DFT results

monoclinic ZrO2 [P21/c], Cl on O's site next to N on O's site; r²SCAN (remark: the host may rearrange around Cl_O–N_O(+2)); (+3/+2) charge transition level above the VBM: 1.05 eV; (+2/0) charge transition level above the VBM: 1.10 eV